Simulation summary

Compound  Space group  Functional  Remark  Result
HfP2S6  R3  r2SCAN and r2SCAN+rVV10  signs depend on the cell's orientation  electronic contribution to the Pockels coefficient r<sub>22</sub> -0.68 pm/V; electronic contribution to the Pockels coefficient r<sub>41</sub> 0.00 pm/V; electronic contribution to the Pockels coefficient r<sub>33</sub> 0.16 pm/V; electronic contribution to the Pockels coefficient r<sub>11</sub> -0.03 pm/V; electronic contribution to the Pockels coefficient r<sub>51</sub> 0.09 pm/V; electronic contribution to the Pockels coefficient r<sub>13</sub> 0.06 pm/V
CaNb<sub>2</sub>F<sub>12</sub>  C2, #5  r2SCAN and r2SCAN+rVV10  signs depend on the cell's orientation  electronic contribution to the Pockels coefficient r<sub>61</sub> -0.08 pm/V; electronic contribution to the Pockels coefficient r<sub>22</sub> 0.08 pm/V; electronic contribution to the Pockels coefficient r<sub>12</sub> -0.08 pm/V; electronic contribution to the Pockels coefficient r<sub>41</sub> 0.00 pm/V; electronic contribution to the Pockels coefficient r<sub>52</sub> 0.00 pm/V; electronic contribution to the Pockels coefficient r<sub>32</sub> 0.00 pm/V
Ca2ZnAsP  Cmc21  r2SCAN  signs depend on the cell's orientation  electronic contribution to the Pockels coefficient r<sub>23</sub> 0.23 pm/V; electronic contribution to the Pockels coefficient r<sub>51</sub> -0.27 pm/V; electronic contribution to the Pockels coefficient r<sub>42</sub> 0.22 pm/V; electronic contribution to the Pockels coefficient r<sub>13</sub> -0.27 pm/V; electronic contribution to the Pockels coefficient r<sub>33</sub> 0.92 pm/V
CuAl<sub>5</sub>Te<sub>8</sub>  C2, #5  r2SCAN and r2SCAN+rVV10  signs depend on the cell's orientation  electronic contribution to the Pockels coefficient r<sub>12</sub> 2.57 pm/V; electronic contribution to the Pockels coefficient r<sub>61</sub> 2.56 pm/V; electronic contribution to the Pockels coefficient r<sub>32</sub> -2.42 pm/V; electronic contribution to the Pockels coefficient r<sub>43</sub> -2.39 pm/V; electronic contribution to the Pockels coefficient r<sub>22</sub> 0.54 pm/V; electronic contribution to the Pockels coefficient r<sub>52</sub> -0.05 pm/V
Ag3TaSe4  P-43m  r2SCAN and r2SCAN+rVV10  signs depend on the cell's orientation  electronic contribution to the Pockels coefficient r<sub>41</sub> 0.45 pm/V
La3ScO6  Cmc21  r2SCAN  signs depend on the cell's orientation  electronic contribution to the Pockels coefficient r<sub>33</sub> 1.16 pm/V; electronic contribution to the Pockels coefficient r<sub>23</sub> -0.59 pm/V; electronic contribution to the Pockels coefficient r<sub>51</sub> -0.64 pm/V; electronic contribution to the Pockels coefficient r<sub>13</sub> -0.65 pm/V; electronic contribution to the Pockels coefficient r<sub>42</sub> -0.58 pm/V
Mg<sub>2</sub>Sn<sub>2</sub>AsP<sub>3</sub>  C2, #5  r2SCAN and r2SCAN+rVV10  signs depend on the cell's orientation  electronic contribution to the Pockels coefficient r<sub>32</sub> -2.63 pm/V; electronic contribution to the Pockels coefficient r<sub>43</sub> -2.73 pm/V; electronic contribution to the Pockels coefficient r<sub>12</sub> 2.73 pm/V; electronic contribution to the Pockels coefficient r<sub>61</sub> 2.82 pm/V; electronic contribution to the Pockels coefficient r<sub>41</sub> -2.44 pm/V; electronic contribution to the Pockels coefficient r<sub>52</sub> -2.23 pm/V
wurtz-stannite Cu<sub>2</sub>MgSiSe<sub>4</sub>  -  r2SCAN  signs depend on the cell's orientation  electronic contribution to the Pockels coefficient r<sub>33</sub> -1.17 pm/V; electronic contribution to the Pockels coefficient r<sub>23</sub> 0.38 pm/V; electronic contribution to the Pockels coefficient r<sub>42</sub> 0.38 pm/V; electronic contribution to the Pockels coefficient r<sub>13</sub> -0.18 pm/V; electronic contribution to the Pockels coefficient r<sub>51</sub> -0.17 pm/V